orthorhombic TaNb<sub>2</sub>P<sub>3</sub> (Imm2)
functional: SevenNet-l3i5+D3(BJ) (machine-learned potential)
Hill-averaged shear modulus G<sub>H</sub>: 105.1 GPa
Hill-averaged Young's modulus: 267.7 GPa
Poisson's ratio (Hill): 0.274
polycrystalline P-wave velocity: 6.416 km s⁻¹
S-wave velocity of the polycrystalline material: 3.583 km s⁻¹
Debye characteristic temperature from elastic data: 475.9 K

orthorhombic Sc<sub>2</sub>TiZn<sub>3</sub> (Cmmm)
functional: MACE-MPA-0 (machine-learned potential)
Hill-averaged shear modulus G<sub>H</sub>: 41.33 GPa
Hill-averaged Young's modulus: 104.0 GPa
Poisson's ratio (Hill): 0.258
polycrystalline P-wave velocity: 4.879 km s⁻¹
S-wave velocity of the polycrystalline material: 2.785 km s⁻¹
Debye characteristic temperature from elastic data: 356.0 K

tetragonal Cu<sub>2</sub>GaBS<sub>4</sub> (I-42m)
functional: MACE-MPA-0 (machine-learned potential)
Hill-averaged shear modulus G<sub>H</sub>: 34.99 GPa
Hill-averaged Young's modulus: 92.82 GPa
elastic constant C<sub>11</sub>: 116.3 GPa
elastic constant C<sub>12</sub>: 76.38 GPa
elastic constant C<sub>13</sub>: 72.61 GPa
elastic constant C<sub>33</sub>: 127.2 GPa

hexagonal PtNi<sub>15</sub> (P-6m2)
functional: SevenNet-l3i5 (machine-learned potential)
Hill-averaged shear modulus G<sub>H</sub>: 74.00 GPa
Hill-averaged Young's modulus: 199.4 GPa
elastic constant C<sub>11</sub>: 324.2 GPa
elastic constant C<sub>12</sub>: 175.3 GPa
elastic constant C<sub>13</sub>: 147.5 GPa
elastic constant C<sub>33</sub>: 371.6 GPa

Ti4AlGeC2 (P-6m2)
functional: PET-OMat-S (machine-learned potential)
Hill-averaged shear modulus G<sub>H</sub>: 109.2 GPa
Hill-averaged Young's modulus: 261.3 GPa
elastic constant C<sub>11</sub>: 288.6 GPa
elastic constant C<sub>12</sub>: 81.91 GPa
elastic constant C<sub>13</sub>: 62.64 GPa
elastic constant C<sub>33</sub>: 298.8 GPa

monoclinic Cd<sub>2</sub>HgSe<sub>2</sub>Te (Cm)
functional: PET-OMat-S (machine-learned potential)
Hill-averaged shear modulus G<sub>H</sub>: 13.58 GPa
Hill-averaged Young's modulus: 36.53 GPa
Poisson's ratio (Hill): 0.345
polycrystalline P-wave velocity: 3.070 km s⁻¹
S-wave velocity of the polycrystalline material: 1.492 km s⁻¹
Debye characteristic temperature from elastic data: 156.8 K

cubic RuCu<sub>7</sub> (Fm-3m)
functional: GFN1-xTB (tight binding)
Hill-averaged shear modulus G<sub>H</sub>: 22.13 GPa
Hill-averaged Young's modulus: 61.11 GPa
elastic constant C<sub>11</sub>: 100.6 GPa
elastic constant C<sub>12</sub>: 77.96 GPa
elastic constant C<sub>44</sub>: 34.62 GPa
Poisson's ratio (Hill): 0.381

orthorhombic TaCo<sub>6</sub>Ti<sub>5</sub> (Cmmm)
functional: PET-OMat-S (machine-learned potential)
Hill-averaged shear modulus G<sub>H</sub>: 60.27 GPa
Hill-averaged Young's modulus: 160.7 GPa
Poisson's ratio (Hill): 0.333
polycrystalline P-wave velocity: 5.518 km s⁻¹
S-wave velocity of the polycrystalline material: 2.759 km s⁻¹
Debye characteristic temperature from elastic data: 386.8 K

cubic RuRhP (F-43m)
functional: PET-OMat-S (machine-learned potential)
Hill-averaged shear modulus G<sub>H</sub>: 73.30 GPa
Hill-averaged Young's modulus: 199.6 GPa
elastic constant C<sub>11</sub>: 461.5 GPa
elastic constant C<sub>12</sub>: 129.4 GPa
elastic constant C<sub>44</sub>: 39.32 GPa
Poisson's ratio (Hill): 0.361

tetragonal digallium pentatelluride (I4/m)
functional: HSE06
Hill-averaged shear modulus G<sub>H</sub>: 16.55 GPa
Hill-averaged Young's modulus: 36.76 GPa
elastic constant C<sub>11</sub>: 38.43 GPa
elastic constant C<sub>12</sub>: -6.59 GPa
elastic constant C<sub>13</sub>: 6.73 GPa
elastic constant C<sub>33</sub>: 61.24 GPa

rhombohedral rubidium germanium chloride (R-3)
functional: PET-OMat-S (machine-learned potential)
Hill-averaged shear modulus G<sub>H</sub>: 1.28 GPa
Hill-averaged Young's modulus: 3.48 GPa
elastic constant C<sub>11</sub>: 5.21 GPa
elastic constant C<sub>12</sub>: 3.57 GPa
elastic constant C<sub>13</sub>: 3.32 GPa
elastic constant C<sub>33</sub>: 6.09 GPa

monoclinic BaSr<sub>3</sub>Cu<sub>2</sub>Si<sub>4</sub>O<sub>14</sub> (Cm)
functional: r²SCAN
Hill-averaged shear modulus G<sub>H</sub>: 44.48 GPa
Hill-averaged Young's modulus: 115.5 GPa
largest on-site spin moment: 0.704 μ_B
excess enthalpy over a mechanical mixture of P-421m Ba<sub>2</sub>CuSi<sub>2</sub>O<sub>7</sub> and P-421m Sr<sub>2</sub>CuSi<sub>2</sub>O<sub>7</sub>: -0.434 meV per atom
Poisson's ratio (Hill): 0.298
polycrystalline P-wave velocity: 6.066 km s⁻¹

AlBi₂Ga₂InP₂ (No. 38)
functional: PET-OMat-S (machine-learned potential)
Hill-averaged shear modulus G<sub>H</sub>: 24.35 GPa
Hill-averaged Young's modulus: 62.39 GPa
maximum phonon frequency at Γ (simulation cell): 337.7 cm⁻¹
excess enthalpy over a mechanical mixture of Amm2 InGa<sub>3</sub>P<sub>2</sub>Bi<sub>2</sub> and Amm2 InAl<sub>3</sub>P<sub>2</sub>Bi<sub>2</sub>: 2.145 meV per atom
Poisson's ratio (Hill): 0.281
polycrystalline P-wave velocity: 3.775 km s⁻¹

orthorhombic Rb<sub>3</sub>AuCl<sub>2</sub> (Immm)
functional: PET-OMAD-S (machine-learned potential)
Hill-averaged shear modulus G<sub>H</sub>: 7.15 GPa
Hill-averaged Young's modulus: 18.15 GPa
Poisson's ratio (Hill): 0.269
polycrystalline P-wave velocity: 2.399 km s⁻¹
S-wave velocity of the polycrystalline material: 1.349 km s⁻¹
Debye characteristic temperature from elastic data: 134.2 K

tetragonal Li<sub>3</sub>BiSe<sub>4</sub> (I-42m)
functional: PET-OMat-S (machine-learned potential)
Hill-averaged shear modulus G<sub>H</sub>: 8.47 GPa
Hill-averaged Young's modulus: 22.73 GPa
elastic constant C<sub>11</sub>: 29.44 GPa
elastic constant C<sub>12</sub>: 21.53 GPa
elastic constant C<sub>13</sub>: 19.14 GPa
elastic constant C<sub>33</sub>: 37.07 GPa

cubic LaZn<sub>2</sub>In (Fm-3m)
functional: PET-OMat-S (machine-learned potential)
Hill-averaged shear modulus G<sub>H</sub>: 23.29 GPa
Hill-averaged Young's modulus: 61.37 GPa
total energy with respect to the Cmcm structure: 39.72 meV per atom
Poisson's ratio (Hill): 0.317
polycrystalline P-wave velocity: 3.518 km s⁻¹
S-wave velocity of the polycrystalline material: 1.819 km s⁻¹

VGa2 (P6222)
functional: MACE-MPA-0 (machine-learned potential)
remark: doubtful: the cell is unstable against strain in DFT
Hill-averaged shear modulus G<sub>H</sub>: 43.32 GPa
Hill-averaged Young's modulus: 116.3 GPa
elastic constant C<sub>11</sub>: 199.8 GPa
elastic constant C<sub>12</sub>: 91.10 GPa
elastic constant C<sub>13</sub>: 69.18 GPa
elastic constant C<sub>33</sub>: 252.7 GPa

tetragonal Co<sub>2</sub>Al<sub>2</sub>SiGe (P4/nmm), superlattice, 2/2 stacking
functional: PET-OMat-S (machine-learned potential)
Hill-averaged shear modulus G<sub>H</sub>: 69.38 GPa
Hill-averaged Young's modulus: 177.6 GPa
elastic constant C<sub>11</sub>: 214.6 GPa
elastic constant C<sub>12</sub>: 65.23 GPa
elastic constant C<sub>13</sub>: 93.87 GPa
elastic constant C<sub>33</sub>: 302.3 GPa

ScBrI2 (P21/m)
functional: PET-OMat-S (machine-learned potential)
remark: doubtful: it relaxed to a cell whose proportions differ from the given one's by over 8%
Hill-averaged shear modulus G<sub>H</sub>: 2.72 GPa
Hill-averaged Young's modulus: 6.78 GPa
Poisson's ratio (Hill): 0.247
polycrystalline P-wave velocity: 1.592 km s⁻¹
S-wave velocity of the polycrystalline material: 0.923 km s⁻¹
Debye characteristic temperature from elastic data: 83.19 K

rhombohedral Na<sub>5</sub>AuAs<sub>2</sub> (R-3m)
functional: r²SCAN
Hill-averaged shear modulus G<sub>H</sub>: 13.05 GPa
Hill-averaged Young's modulus: 34.22 GPa
elastic constant C<sub>11</sub>: 55.04 GPa
elastic constant C<sub>12</sub>: 24.85 GPa
elastic constant C<sub>13</sub>: 9.44 GPa

rhombohedral ZnAl<sub>2</sub>SnO<sub>6</sub> (R3)
functional: MACE-MPA-0 (machine-learned potential)
Hill-averaged shear modulus G<sub>H</sub>: 85.13 GPa
Hill-averaged Young's modulus: 221.2 GPa
elastic constant C<sub>11</sub>: 341.0 GPa
elastic constant C<sub>12</sub>: 151.6 GPa
elastic constant C<sub>13</sub>: 95.40 GPa
elastic constant C<sub>33</sub>: 298.0 GPa

monoclinic Ag<sub>2</sub>CdGeO<sub>3</sub>Se (Cm)
functional: r²SCAN
Hill-averaged shear modulus G<sub>H</sub>: 12.15 GPa
Hill-averaged Young's modulus: 34.36 GPa
Poisson's ratio (Hill): 0.414
polycrystalline P-wave velocity: 3.581 km s⁻¹
S-wave velocity of the polycrystalline material: 1.369 km s⁻¹
Debye characteristic temperature from elastic data: 180.2 K

trigonal MgYCuP<sub>2</sub> (P3m1)
functional: GGA-PBEsol
Hill-averaged shear modulus G<sub>H</sub>: 50.31 GPa
Hill-averaged Young's modulus: 125.4 GPa
elastic constant C<sub>11</sub>: 176.6 GPa
elastic constant C<sub>12</sub>: 51.95 GPa
elastic constant C<sub>13</sub>: 52.34 GPa
elastic constant C<sub>33</sub>: 100.9 GPa

trigonal In<sub>5</sub>Ga<sub>3</sub>Se<sub>5</sub>S<sub>3</sub> (P3m1)
functional: rVV10
Hill-averaged shear modulus G<sub>H</sub>: 14.68 GPa
Hill-averaged Young's modulus: 37.79 GPa
elastic constant C<sub>11</sub>: 68.42 GPa
elastic constant C<sub>12</sub>: 21.22 GPa
elastic constant C<sub>13</sub>: 14.11 GPa